Calculated properties

ZrTa3C4 [I4/mmm], (100) surface by the study of adsorption in BEEF-vdW (on RPBE's structures) -> BEEF-vdW ensemble spread in ΔE_ads(CO) 0.15 eV